According to r2SCAN with HSE06 band edges, Cr3Ga on CdS(0001) (remark: this method failed its lab check) has an n-type Schottky barrier of -0.32 eV and a p-type Schottky barrier of 2.48 eV.
At the r2SCAN+rVV10 with HSE06 band edges level, P4/mmm CoPt (100) on top of Pm-3m LaAlO3 (110) (remark: this method failed a lab check: a barrier's change between two metals on one substrate) shows an n-type Schottky barrier of 1.46 eV and a p-type Schottky barrier of 3.41 eV.
According to r2SCAN+rVV10 with HSE06 band edges, Cmcm TiSi2 (001) on top of I4_1/amd TaBO4 (110) (remark: this method failed a lab check: a barrier's change between two metals on one substrate) has an n-type Schottky barrier of 0.97 eV and a p-type Schottky barrier of 4.32 eV.
According to r2SCAN+rVV10 with HSE06 band edges, Pnma NiSi (111) on top of Immm Rb2PtS2 (011) (remark: this method failed a lab check: a barrier's change between two metals on one substrate) has an n-type Schottky barrier of 0.75 eV and a p-type Schottky barrier of 1.66 eV.
At the r2SCAN with HSE06 band edges level, a ScB2/4H-SiC (000-1) Schottky junction (remark: this method failed its lab check) shows an n-type Schottky barrier of 0.99 eV and a p-type Schottky barrier of 2.15 eV.
According to r2SCAN+rVV10 with HSE06 band edges, Cmcm ZrSi2(010) on Ima2 Sr2In2O5(100) (remark: this method failed a lab check: a barrier's change between two metals on one substrate) has an n-type Schottky barrier of 0.70 eV and a p-type Schottky barrier of 1.59 eV.
According to r2SCAN with HSE06 band edges, a VIr/6H-SiC (0001) Schottky junction (remark: this method failed its lab check) has an n-type Schottky barrier of 0.95 eV and a p-type Schottky barrier of 1.96 eV.
At the r2SCAN+rVV10 with HSE06 band edges level, TiN(001) on BP(110) (zinc blende structure) shows an n-type Schottky barrier of 1.29 eV.